First-principles data

Task: estimate the r²SCAN+rVV10 result for Fm-3m CaS (100) with a P6422 TaSi2 (10-10) overlayer, fit 2.
Answer: minimum interfacial distance 2.47 angstrom and interface dipole 1.02 eV